First-principles data

- V5P3 in P6_3/mcm: DFT-r2SCAN volume of the conventional unit cell 198.7 Å³, number of formula units Z 2, volume per atom 12.42 Å³
- HfTaV3W in P6_3mc: DFT-r2SCAN cell volume V 192.0 Å³, number of atoms in the cell 12
- BaCu2As2 in I4/mmm: r2SCAN+rVV10 volume of the unit cell (10 atoms) 204.4 Å³
- CuVOTe in P4/nmm: DFT-PBEsol unit cell volume 121.3 Å³, number of formula units Z 2
- Si2GeO6 in C2: rigid-ion Morse (force field) unit-cell volume (Z = 2) 247.4 Å³
- Y5Si3C in P6_3/mcm: r2SCAN+rVV10 conventional cell volume (18 atoms) 396.9 Å³
- Zr2Ag3 in P4/nmm: r2SCAN+rVV10 unit cell volume (Z = 2) 190.8 Å³
- La2Y2O in P4/mmm: DFT-HSE06 unit cell volume (Z = 1) 136.6 Å³
- Nd2YCo6Pb3 in P63/mmc: DFT-PBE conventional cell volume (Z = 2) 446.6 Å³
- NbRu2Ti in Fm-3m: DFT-PBEsol unit-cell volume (Z = 4) 236.8 Å³, volume per atom 14.80 Å³
- C6H4S4 in P2_1/c: r2SCAN+D3(BJ) volume of the conventional unit cell (Z = 4) 759.2 Å³
- LaTiBiO6 in P312: DFT-PBE cell volume (Z = 1) 132.1 Å³, volume per atom 14.68 Å³